{"compound": "lead zinc selenide (Pb3ZnSe4)", "space_group": "P-43m", "method": "DFT-LDA", "volume of the conventional unit cell (8 atoms) [Å³]": 262.7}
{"compound": "C12H8N2O4Pd", "space_group": "P21/c", "method": "r2SCAN+rVV10", "volume of the conventional unit cell [Å³]": 521.1, "number of atoms in the cell": 54}
{"compound": "TaSb2 (tantalum diantimonide)", "space_group": "I4/mcm", "method": "MACE-MPA-0 (machine-learned potential)", "volume of the conventional unit cell [Å³]": 263.3, "number of atoms in the cell": 12}
{"compound": "Cu3PSe4", "space_group": "P-43m", "method": "r2SCAN+rVV10", "volume of the conventional unit cell [Å³]": 161.8, "number of formula units Z": 1}